Computed values

According to r2SCAN, ScGaO3 (space group No. 12) (temperature: 300) has a lattice thermal conductivity along c at 300 K by the Boltzmann equation in r2SCAN of 18.27 W/(m K). According to r2SCAN, zircon (ZrSiO4) (temperature: 300) has a lattice thermal conductivity along c at 300 K by the Boltzmann equation in r2SCAN of 24.18 W/(m K). In experiments on it, the thermal conductivity is 4.05 W/(m K) (zircon, single crystal, along c, 311 K, natural mineral, high vacuum apparatus).